Compound; Space group; Functional; ΔHf [eV/atom]
rhombohedral PdAu₂; R3̄m; r2SCAN; -0.1
trigonal TlAg₁₄In₆Ga₇O₂₈; P3̄; r2SCANh; -1.2